First-principles data

B3LYP predicts that Cd3Cs2Te4 [Ibam] has a theoretical electronic band gap of 2.6 eV. Experimentally, it has a band gap of 2.45 eV (single crystal, direct, undoped).
DFT-r2SCAN predicts that Co5ScZr4 [P4/mmm] (remark: metallic, and in good metals electrons carry most of the heat) has a Pugh ratio (K/G) of 1.80, a longitudinal speed of sound of 5.51 km/s, a vt of 3.11 km/s, a Debye-averaged speed of sound of 3.46 km/s, a Debye temperature θD of 406 K and a minimum lattice thermal conductivity of 1.0 W/m-K.